First-principles data

Calculations on Ag_{Cd} in orthorhombic Cd4SeTe3 in Pmm2, orthorhombic with the study of a defect (r²SCAN+rVV10, against HSE06's band edges) yield a defect's formation energy in mid-gap, under the growth that favours it of 0.45 eV. Calculations on Cl_{i} in orthorhombic GaLa3O6 in Cmc21, orthorhombic with the study of a defect (r²SCAN, against HSE06's band edges) yield a defect's formation energy in mid-gap, under the growth that favours it of 3.12 eV and an interstitial's formation energy in mid-gap, from its element of 1.30 eV. With the study of a defect (r²SCAN, against HSE06's band edges), we obtain for interstitial Ag in Cu2GeO3 in Cc a defect's formation energy in mid-gap, under the growth that favours it of 1.67 eV and an interstitial's formation energy in mid-gap, from its element of 1.67 eV. Calculations on Ni_{Cu} in tetragonal CuLi3S2 in I-42d, tetragonal with the study of a defect (r²SCAN, against HSE06's band edges) yield a defect's formation energy in mid-gap, under the growth that favours it of 0.96 eV. Calculations on N_{O} in pyrophyllite dehydroxylate (Al2O11Si4) with the study of a defect (r²SCAN+rVV10, against HSE06's band edges) yield a defect's formation energy in mid-gap, under the growth that favours it of 1.73 eV. Calculations on Zr_{Mo} in orthorhombic MoO6W in Amm2, orthorhombic with the study of a defect (r²SCAN, against HSE06's band edges) yield a defect's formation energy in mid-gap, under the growth that favours it of 3.07 eV. With the study of a defect (r²SCAN, against HSE06's band edges), we obtain for Ni_{Cu} in triclinic Cu2K4STe2 in P-1, triclinic a defect's formation energy in mid-gap, under the growth that favours it of 0.47 eV. With the study of a defect (r²SCAN+rVV10, against HSE06's band edges), we obtain for H_{i} in cubic GaIn3Sb4 in P-43m, cubic a defect's formation energy in mid-gap, under the growth that favours it of 1.72 eV. Calculations on N_{O} in tetragonal Bi2Ca4O in I4/mmm, tetragonal with the study of a defect (r²SCAN+rVV10, against HSE06's band edges) yield a defect's formation energy in mid-gap, under the growth that favours it of -0.38 eV.